tetragonal ordered Ge0.5Si0.5S2 in I-4, no. 82, wavelength: 248, thickness: 2000, diameter: 50, bias: 3, gap: HSE06, bands: semilocal by AMSET (on r2SCAN's bands) → photodiode electron mobility μn 22.6 cm² V⁻¹ s⁻¹, hole drift mobility in the photodiode 12.4 cm² V⁻¹ s⁻¹
tetragonal ordered Cd0.2Zn0.8Se in I-4m2, no. 119 by AMSET (on r2SCAN's bands) → photodiode electron mobility μn 458.0 cm² V⁻¹ s⁻¹, hole drift mobility in the photodiode 29.8 cm² V⁻¹ s⁻¹